Simulation summary

compound; theory; remark; n(633 nm)
glassy Si₀.₇₇N₀.₂₃ (2.250 g/cm3); r2SCAN with HSE06's shift; "a learned potential made the glass; this method failed a lab check: refractive index"; 3.604
glassy In₀.₈₉Si₀.₁₁O₁.₅₅₅; r2SCAN with HSE06's shift; a learned potential made the glass; 2.047